Calculated properties

Formula & Functional & Remark & Result \\
\hline
interface of β-(Al₀.₁₂₅Ga₀.₈₇₅)₂O₃ with β-Ga₂O₃, pseudomorphic on β-Al₀.₇₅Ga₁.₂₅O₃(001) & a dielectric-dependent hybrid+SOC & this method failed a lab check: barrier for holes & VBM of the first layer relative to the second layer -0.00376 eV \\
interface of AlGaN (43.75% Al) with AlGaN (6.25% Al), pseudomorphic on GaN(101̄0) & HSE06+SOC & this method failed a lab check: barrier for holes & VBM of the first layer relative to the second layer -0.212 eV \\
Ge/MgS0.875Se0.125 on Ge(110) & HSE06+SOC & - & VBM of the first layer relative to the second layer 3.046 eV; calculated band gap of the first layer 0.716 eV; calculated band gap of the second layer 4.235 eV \\
interface of Ca₀.₅Pb₀.₅ZrO₃ with PbZr₀.₂₅Ti₀.₇₅O₃, pseudomorphic on Ca₀.₅Pb₀.₅ZrO₃(001) & a dielectric-dependent hybrid+SOC & - & VBM of the first layer relative to the second layer 0.006 eV; calculated band gap of the first layer 4.344 eV; calculated band gap of the second layer 2.463 eV \\
interface of β-(In₀.₁₂₅Ga₀.₈₇₅)₂O₃ with β-(In₀.₂₅Ga₀.₇₅)₂O₃, pseudomorphic on β-Al₀.₇₅In₀.₅Ga₀.₇₅O₃(001) & a dielectric-dependent hybrid+SOC & this method failed a lab check: barrier for holes & VBM of the first layer relative to the second layer -0.0558 eV \\
interface of Ba₀.₅Pb₀.₅TiO₃ with PbSnO₃, pseudomorphic on PbSnO₃(001) & a dielectric-dependent hybrid+SOC & - & VBM of the first layer relative to the second layer 0.041 eV; calculated band gap of the first layer 2.653 eV; calculated band gap of the second layer 3.003 eV \\
interface of BiScO₃ with Ba₀.₅Sr₀.₅TiO₃, pseudomorphic on BiScO₃(001) & a dielectric-dependent hybrid+SOC & - & VBM of the first layer relative to the second layer 0.538 eV; calculated band gap of the first layer 3.488 eV; calculated band gap of the second layer 3.171 eV \\
interface of ZnSTe (37.5% Te) with Ge, pseudomorphic on Ge(110) & HSE06+SOC & - & VBM of the first layer relative to the second layer -1.121 eV; calculated band gap of the first layer 1.989 eV; calculated band gap of the second layer 0.716 eV \\
interface of PbZrO₃ with Ba₀.₅Ca₀.₅SnO₃, pseudomorphic on PbZrO₃(001) & a dielectric-dependent hybrid+SOC & - & VBM of the first layer relative to the second layer 1.320 eV; calculated band gap of the first layer 3.495 eV; calculated band gap of the second layer 3.672 eV \\
interface of GaSb with AlAsSb (75% Sb), pseudomorphic on GaSb(001) & HSE06+SOC & - & VBM of the first layer relative to the second layer 0.542 eV; calculated band gap of the first layer 0.589 eV; calculated band gap of the second layer 1.380 eV \\
BaSn0.25Ti0.75O3/SrSnO3 on SrSnO3(001) & a dielectric-dependent hybrid+SOC & - & VBM of the first layer relative to the second layer 0.609 eV; calculated band gap of the first layer 3.458 eV; calculated band gap of the second layer 4.281 eV \\
AlAs0.125P0.75Sb0.125/Si0.125Ge0.75Sn0.125 on GaAs(110) & HSE06+SOC & - & VBM of the first layer relative to the second layer -1.325 eV; calculated band gap of the first layer 1.676 eV; calculated band gap of the second layer 0.481 eV \\
interface of β-(Al0.375Ga0.625)2O3 with β-Al0.75In0.25GaO3, pseudomorphic on β-(Al0.375Ga0.625)2O3(2̄01) & a dielectric-dependent hybrid+SOC & this method failed a lab check: barrier for holes & VBM of the first layer relative to the second layer -0.225 eV \\
interface of ZnO with Mg₀.₁₈₇₅Cd₀.₀₆₂₅Zn₀.₇₅O, pseudomorphic on ZnO(101̄0) & HSE06+SOC & this method failed a lab check: barrier for holes & VBM of the first layer relative to the second layer 0.155 eV \\
interface of KTa₀.₇₅Nb₀.₂₅O₃ with KNbO₃, pseudomorphic on SrTiO₃(001) & a dielectric-dependent hybrid+SOC & - & VBM of the first layer relative to the second layer -0.140 eV; calculated band gap of the first layer 3.551 eV; calculated band gap of the second layer 2.983 eV \\
interface of ZnSTe (93.75% Te) with InPSb (31.25% Sb), pseudomorphic on InAs(110) & HSE06+SOC & - & VBM of the first layer relative to the second layer -0.270 eV; calculated band gap of the first layer 1.855 eV \\
interface of SrSnO₃ with KTa₀.₇₅Sb₀.₂₅O₃, pseudomorphic on SrSnO₃(001) & a dielectric-dependent hybrid+SOC & - & VBM of the first layer relative to the second layer -0.291 eV; calculated band gap of the first layer 4.281 eV; calculated band gap of the second layer 3.977 eV \\
Ge/Al0.6875Ga0.3125As on Ge(110) & HSE06+SOC & - & VBM of the first layer relative to the second layer 1.04 eV; calculated band gap of the first layer 0.716 eV; calculated band gap of the second layer 1.95 eV \\
GaN/Al0.6875Ga0.3125N on GaN(10−10) & HSE06+SOC & this method failed a lab check: barrier for holes & VBM of the first layer relative to the second layer 0.361 eV \\
interface of LaSc₀.₇₅In₀.₂₅O₃ with KTa₀.₂₅Nb₀.₇₅O₃, pseudomorphic on KTa₀.₂₅Nb₀.₇₅O₃(001) & a dielectric-dependent hybrid+SOC & - & VBM of the first layer relative to the second layer -0.014 eV; calculated band gap of the first layer 6.449 eV; calculated band gap of the second layer 3.019 eV \\
interface of SrHf₀.₅Ge₀.₅O₃ with LaAlO₃, pseudomorphic on LSAT(001) & a dielectric-dependent hybrid+SOC & - & VBM of the first layer relative to the second layer -0.453 eV; calculated band gap of the first layer 7.22 eV; calculated band gap of the second layer 5.45 eV \\
β-Al0.25Ga1.75O3/β-Al0.75In0.25GaO3 on β-Al0.25Ga1.75O3(−201) & a dielectric-dependent hybrid+SOC & this method failed a lab check: barrier for holes & VBM of the first layer relative to the second layer -0.074 eV \\
interface of Hg₀.₁₈₇₅Cd₀.₁₂₅Mg₀.₆₈₇₅S with Al₀.₃₁₂₅Ga₀.₆₈₇₅As₀.₇₅Sb₀.₂₅, pseudomorphic on Ge(110) & HSE06+SOC & - & VBM of the first layer relative to the second layer -2.267 eV; calculated band gap of the first layer 3.000 eV; calculated band gap of the second layer 1.265 eV \\
interface of SrGeO₃ with LaAlO₃, pseudomorphic on SrGeO₃(001) & a dielectric-dependent hybrid+SOC & - & VBM of the first layer relative to the second layer -0.056 eV; calculated band gap of the first layer 2.571 eV; calculated band gap of the second layer 5.641 eV \\